DFT results

compound, symmetry, method, remark, result
L11 PtPd, -, MACE-MPA-0 (machine-learned potential), -, conventional cell volume (hexagonal axes) 92.71 Å³; number of formula units Z 3
NaAgZnS2, P3m1, r²SCAN, -, cell volume V 100.5 Å³; number of atoms in the cell 5
Tl3NbO4, Imm2, r²SCAN, -, cell volume 342.7 Å³; number of formula units Z 2
TaV3Pt4, Fmm2, GGA-PBEsol, -, cell volume V (Z = 4) 460.1 Å³
CaSn2O5, Cmcm, r²SCAN, -, cell volume 456.3 Å³; number of atoms in the cell 32
MnCl2, C2/m, rev-vdW-DF2, -, conventional cell volume 133.5 Å³; number of formula units Z 2
LaRu2SiAs, I4mm, r²SCAN, -, cell volume (10 atoms) 182.0 Å³
TaTi4W5, P4/mmm, EAM (force field), -, unit-cell volume (10 atoms) 166.3 Å³
BiScS2, C2/c, r2SCAN+rVV10, -, cell volume V 390.7 Å³; number of formula units Z 4; volume per atom 24.42 Å³
Ti6InGa, P-6m2, r²SCAN, -, unit cell volume (8 atoms) 136.8 Å³; volume per atom 17.10 Å³
Cr2Pt2SnSb, R3m, GGA-PBEsol, not the ground state, "unit-cell volume (hexagonal axes, Z = 3) 343.5 Å³"
SnSe2, I-42d, HSE, -, cell volume (12 atoms) 403.2 Å³
HgZn6S7, R3m, PET-OMat-S+D3(BJ) (machine-learned potential), -, unit cell volume (hexagonal axes) 851.6 Å³; number of formula units Z 3
TaWRu4Ir2, C2/m, GGA-PBEsol, -, unit cell volume 227.4 Å³; number of formula units Z 2
Y4CoAu, P-1, r²SCAN, -, unit cell volume 312.0 Å³; number of formula units Z 2
ZrO2, I4/mmm, GGA-PBE, -, unit-cell volume 59.64 Å³; number of atoms in the cell 6; volume per atom 9.940 Å³